Simulation summary

HfZrPdAg (P4mm, #99) was studied in DFT-r2SCAN, where its imaginary part of the interband dielectric function at 0.5 eV equals 8.5, its imaginary part of the interband dielectric function at 0.75 eV equals 19, its imaginary part of the interband dielectric function at 1 eV equals 34, its imaginary part of the interband dielectric function at 1.25 eV equals 40, its imaginary part of the interband dielectric function at 1.5 eV equals 34 and its imaginary part of the interband dielectric function at 2 eV equals 17. Within DFT-r2SCAN, Sr4CdInSi2 (Pmm2) (1 + 1 superlattice) is found to have a volume of 32.0 Å^3/atom. Li₄RuSiO₆ (C2, #5) was studied in r2SCAN shifted to the HSE06 gap, where its n (λ = 589 nm, E at 42° to c) equals 2.22, its n (λ = 589 nm, E at 22° to a) equals 2.36 and its refractive index for 589 nm light polarised parallel to the b-axis equals 2.50. Within DFT-r2SCAN, SrZn₂Ge₂ (C2/m, #12) is found to have an imaginary part of the interband dielectric function at 0.5 eV of 14, an imaginary part of the interband dielectric function at 0.75 eV of 25, an imaginary part of the interband dielectric function at 1 eV of 33, an imaginary part of the interband dielectric function at 1.25 eV of 24, an imaginary part of the interband dielectric function at 1.5 eV of 28 and an imaginary part of the interband dielectric function at 2 eV of 27. Ba₂Cu₃ (R3̄m, #166) was studied in BEEF-vdW, where its volume equals 30.4 Å^3/atom. Within DFT-PBEsol, In₆P₃AsSb₂ (P3m1, #156) (+1% uniaxial strain along [0001]) is found to have a volume of 29.0 Å^3/atom. the MgSSe (18.75% Se)–ZnSeTe (12.5% Te) heterointerface, pseudomorphic on GaAs(110) was studied in HSE06 + spin-orbit coupling, where its barrier height for electrons going from MgS₀.₈₁₂₅Se₀.₁₈₇₅ to ZnSe₀.₈₇₅Te₀.₁₂₅ equals -0.487 eV, its barrier height for holes going from MgS₀.₈₁₂₅Se₀.₁₈₇₅ to ZnSe₀.₈₇₅Te₀.₁₂₅ equals -1.546 eV, its calculated band gap of MgS₀.₈₁₂₅Se₀.₁₈₇₅ equals 4.115 eV and its calculated band gap of ZnSe₀.₈₇₅Te₀.₁₂₅ equals 2.082 eV. A native O interstitial (Oᵢ) in orthorhombic aluminum molybdate (in the growth that favours it most) was studied in r2SCAN with HSE06 band edges, where its formation energy ΔE_f with the Fermi level at the center of the bandgap equals 2.54 eV. Within DFT-HSE06, KNaAl2H8 (R-3m) is found to have a calculated band gap E_g of 5.93 eV. Within GW (G0W0 from r2SCAN), zinc-blende beryllium sulfide (F4̄3m, #216) (-0.5% biaxial strain in the (111) plane) is found to have a calculated lowest direct bandgap of 7.482 eV. The (112̄0) surface of LaZn₂As₂ (P3̄m1, #164) (8.5 Å film) was studied in DFT-r2SCAN, where its avg. NN distance r_NN equals 2.612 angstrom, its geometric slab thickness excluding atomic radii equals 6.599 angstrom and its closest atom–atom distance equals 2.487 angstrom. BeSiAsP (Cc, #9) was studied in r2SCAN + spin-orbit coupling, where its Δ_SO equals 0.17 eV, its energy separation of the spin-split valence bands equals 1 meV, its valence-band linear Rashba/Dresselhaus spin-splitting coefficient equals 0.12 eV Å and its spin splitting Δ_CB equals 7 meV. Within r2SCAN + spin-orbit coupling, PbNb3S6 (P63/mcm) (remark: The undoped crystal's own electrons and holes change the coefficient by 10 μV/K or more up to 10²¹ per cm³ at 300 K, up to 10²¹ at 600 K and up to 10²¹ at 900 K, and the second set's often at heavier doping and lower temperature too. Those values hang on the overlap, and on giving electrons and holes the same relaxation time. r2SCAN can close a real gap. HSE06 gives these bands no gap) is found to have an equilibrium electron-hole pair density of the undoped crystal at room temperature of 2.7e+21 cm⁻³, an equilibrium electron-hole pair density of the undoped crystal at 600 K of 2.8e+21 cm⁻³ and an equilibrium electron-hole pair density of the undoped crystal at 900 K of 2.8e+21 cm⁻³. Ca2Si5N8 (Cc) was studied in DFT-r2SCAN, where its elastic constant C44 equals 109 GPa, its elastic constant C55 equals 107 GPa, its elastic constant C66 equals 79.0 GPa, its elastic constant C15 equals 5.5 GPa, its elastic constant C25 equals -0.9 GPa and its elastic constant C35 equals -20.0 GPa. Within PBEsol+SOC, IrCuAl₂ (Fm3̄m, #225) is found to have an average DOS within approximately ±0.2 eV of the Fermi level of 0.367 states/eV per atom. Zn₄HgTe₅ (R3m, #160) was studied in DFT-PBEsol, where its heat of formation equals -0.33 eV per atom. Within DFT-r2SCAN, CsAcTa₂O₇ (P4/mmm, #123) is found to have a principal EFG component V_zz at the Cs site of 2.31 ×10²¹ V/m², an EFG asymmetry parameter η at the Cs site of 0.00, a magnitude of the Cs quadrupole coupling constant of 0.192 MHz, a highest zero-field quadrupole resonance frequency of the Cs nuclei of 0.041 MHz, a principal EFG component V_zz at the Ac site of 7.54 ×10²¹ V/m² and an EFG asymmetry parameter η at the Ac site of 0.00. TlYHgTe₃ (Cmcm, #63) was studied in DFT-HSE06, where its calculated band gap E_g equals 1.68 eV. Li2CuW2O8 (P-1) was studied in DFT-r2SCAN, where its effective mass m_n* for electrons 6° away from [101̄] equals 3.0 mₑ and its electron effective mass at 12° from the b axis equals 18 mₑ. Fe substituting for Si (Fe_Si) in a-Na₂Si₂O₅ (mean over sites) was studied in DFT-HSE06 (remark: this method missed its lab check; a learned potential made the glass; HSE06 spreads holes too much in silica), where its vertical defect level above E_v, charge state +1 to 0 equals 2.67 eV, its unrelaxed charge transition level, energy below E_CBM, +1 → 0 in the +1 geometry equals 2.55 eV, its vertical defect level above E_v, charge state 0 to -1 equals 3.67 eV, its unrelaxed charge transition level, energy below E_CBM, 0 → -1 in the 0 geometry equals 1.54 eV, its vertical defect level above E_v, charge state -1 to 0 equals 0.37 eV and its unrelaxed charge transition level, energy below E_CBM, -1 → 0 in the -1 geometry equals 4.85 eV. Within r2SCAN+rVV10, α-germanium monosulfide (+4.5% shear strain between [010] and [100]) is found to have a strain energy of 3.282 meV per atom and a τ of 1.105 GPa. Within optB88-vdW, NaSrP (F4̄3m, #216) is found to have a min. optical phonon freq. at Γ (imag. as negative) of 172.6 cm⁻¹. Within DFT-r2SCAN, MgIrBi (F4̄3m, #216) is found to have a density of states at the Fermi energy including spin-orbit interaction of 0.77 per eV per atom. Within DFT-HSE06, K₂Tl₂MnCl₆ (C2/m, #12) is found to have a calculated band gap E_g of 4.38 eV. Within r2SCAN with HSE06 band edges, Al substituting for Mg (Al_Mg) in MgCN₂ (magnesium cyanamide) (R3̄m, #166) is found to have a no. of unpaired e⁻ (charge +1) of 0.00, a no. of unpaired e⁻ (charge 0) of 1, a no. of unpaired e⁻ (charge -1) of 0.00 and a no. of unpaired e⁻ (charge -2) of 1. Within DFT-r2SCAN, LaMg₄Cu (P6̄2m, #189) is found to have a nearest-neighbour bond length d(Mg–Cu) of 2.59 angstrom and a nearest-neighbour bond length d(La–Cu) of 3.12 angstrom. Within r2SCAN+rVV10 shifted to the HSE06 gap, C₁₃H₁₂N₄O₂S₂ (P1̄, #2) is found to have a n (λ = 589 nm, E at 50° to c) of 1.73, a n (λ = 589 nm, E at 31° to a) of 1.88 and a refractive index at 589 nm in a direction 47° from the b axis of 2.07. Within HISS, SrZn5 (F-43m) is found to have an average DOS within approximately ±0.2 eV of the Fermi level of 0.351 states/eV per atom. Within DFT-r2SCAN, Sc₄NS₃ (Cmmm, #65) is found to have a G-modulus of 82.4 GPa, an elastic modulus (E) of 201 GPa, a Poisson's coefficient ν of 0.22, a volumetric mass density of 3.73 g/cc, a bulk modulus −V(∂P/∂V) of 119 GPa and a universal anisotropy index A^U of 0.25. Within DFT (LDA), Ga₃Al₂As₂Sb₃ (R3m, #160) is found to have a volume of 25.6 Å^3/atom. amorphous Si0.8Al0.2O0.42N0.99 on GaN was studied in r2SCAN with hybrid band edges (remark: a learned potential made the glass; this method failed a lab check: barrier for electrons), where its electron barrier height equals 2.069 eV. Within r2SCAN+rVV10, Na2Cd3Cl8 (R-3m) is found to have a volumetric mass density of 3.37 g/cc, a decomposition energy (negative if stable) of 9 meV per atom and a cohesive energy per atom of 2.93 eV per atom.